| compound | symmetry | functional | wavelength of the reflectance dip [nm] | reflectance at the dip [%] |
|---|---|---|---|---|
| LaPdGaN | P4/nmm | r²SCAN | 470 | 26 |